Simulation summary

Within r2SCAN+DMFT at 600 K with a fixed double counting, Mo2MnB2 [P4/mbm] (double counting: fixed, bands: r2scan, kelvin: 600) is found to have a change in resistivity ρ on lowering the assumed scattering rate from Γ to Γ/10 of 23 %, a DMFT power factor in the paramagnetic state at 600 K of 0.2 μW/(cm K²) and a κel (DMFT, PM phase, T = 600 K) of 16.8 W m⁻¹ K⁻¹.